Computed values

1. PrIr₃Ga₂ in #191, partner: Cu(111): a learned potential, on a structure that it relaxed and DFT didn't work of adhesion to Cu(111) by a learned potential, on a structure that it relaxed and DFT didn't 2.88 J/m², wetting ratio with Cu(111) by a learned potential, on a structure that it relaxed and DFT didn't 0.81
2. As₂SeS₂ in #14, selenium on the arsenic site, site 4e at 0.05 0.13 0.28, in the growth that favours it most: r2SCAN+rVV10 with HSE06 band edges formation energy with Fermi level in mid gap 0.94 eV
3. CaY₂Pt₂ in #127: r2SCAN interband ε2 (3 eV) 10, interband ε2 (5 eV) 7.1
4. GaCrS₃ in #15: r2SCAN energy above hull 43 meV/atom, cohesive energy 3.94 eV/atom, density 3.85 g/cm³